First-principles data

Formula & Symmetry & Case & Functional & Computed E$_g$ [eV] \\
\hline
AgIn$_{0.1}$Ga$_{0.9}$O$_2$ & R$\bar{3}$m, No. 166 & randomly mixed alloy & DFT-HSE06 & 1.96 \\
Rb2HfBr4I2 & C2/m & - & B1WC & 3.86 \\
Pt$_2$VTa & C2/m, No. 12 & - & DFT-HSE06 & 0.00 \\
CdMg$_6$O$_7$ & R$\bar{3}$m, No. 166 & - & TASK & 3.86 \\
V$_3$InO$_9$ & C2/c, No. 15 & - & DFT-r2SCAN & 3.06 \\
Hg$_3$ZnSeTe$_3$ & R3m, No. 160 & - & B3PW91 & 0.73 \\
MnV$_2$ & I4/mmm, No. 139 & -0.5% biaxial strain in the (110) plane & DFT (LDA) & 0.00 \\
CsIrSe2 & P-3m1 & - & DFT-HSE06 & 2.01 \\